DFT results

* Er4NiGa12 (No. 229): r²SCAN interband ε_2 at 3 eV 19, interband ε_2 at 5 eV 7.3
* NiPtZn2 (No. 225): r²SCAN interband ε_2 at 0.5 eV 40, interband ε_2 at 0.75 eV 23, interband ε_2 at 1 eV 17, interband ε_2 at 1.25 eV 16, interband ε_2 at 1.5 eV 16, interband ε_2 at 2 eV 13
* Ca3Pd2Sb3 (No. 63): r²SCAN interband ε_2 at 3 eV 12, interband ε_2 at 5 eV 6.8
* TiCuGa2 (No. 123): r²SCAN interband ε_2 at 0.5 eV 23, interband ε_2 at 0.75 eV 22, interband ε_2 at 1 eV 22, interband ε_2 at 1.25 eV 17, interband ε_2 at 1.5 eV 16, interband ε_2 at 2 eV 17
* SrCaMgAg (No. 216): r²SCAN interband ε_2 at 3 eV 5.1, interband ε_2 at 5 eV 2.1
* LaAg2Ga (No. 38): r²SCAN interband ε_2 at 3 eV 9.5, interband ε_2 at 5 eV 6.3
* Sc2ZrGaC (No. 123): r²SCAN interband ε_2 at 3 eV 23, interband ε_2 at 5 eV 11
* NbPd5Cu2 (No. 139): r²SCAN interband ε_2 at 3 eV 20, interband ε_2 at 5 eV 6.4
* Zr3RhPtAuZn3 (P-6): r²SCAN interband ε_2 at 3 eV 13, interband ε_2 at 5 eV 9.4
* Rh4InSb3 (No. 6): r²SCAN interband ε_2 at 0.5 eV 12, interband ε_2 at 0.75 eV 18, interband ε_2 at 1 eV 27, interband ε_2 at 1.25 eV 31, interband ε_2 at 1.5 eV 24, interband ε_2 at 2 eV 20
* Nb2NiRh3 (No. 65): r²SCAN interband ε_2 at 0.5 eV 57, interband ε_2 at 0.75 eV 47, interband ε_2 at 1 eV 43, interband ε_2 at 1.25 eV 40, interband ε_2 at 1.5 eV 48, interband ε_2 at 2 eV 40
* BaAg2SbTe4 (No. 23): r2SCAN+rVV10 interband ε_2 at 3 eV 11, interband ε_2 at 5 eV 7.8
* ordered BaPd2In0.5Ga1.5 (No. 115): r²SCAN interband ε_2 at 3 eV 6.1, interband ε_2 at 5 eV 5.5
* Sc2Mg (P-3m1): r²SCAN interband ε_2 at 0.5 eV 35, interband ε_2 at 0.75 eV 33, interband ε_2 at 1 eV 41, interband ε_2 at 1.25 eV 30, interband ε_2 at 1.5 eV 23, interband ε_2 at 2 eV 16
* NaCl-type neptunium monophosphide: r²SCAN interband ε_2 at 0.5 eV 20, interband ε_2 at 0.75 eV 13, interband ε_2 at 1 eV 10, interband ε_2 at 1.25 eV 11, interband ε_2 at 1.5 eV 10, interband ε_2 at 2 eV 8.2
* hcp dysprosium: r²SCAN interband ε_2 at 0.5 eV 28, interband ε_2 at 0.75 eV 25, interband ε_2 at 1 eV 27, interband ε_2 at 1.25 eV 25, interband ε_2 at 1.5 eV 24, interband ε_2 at 2 eV 20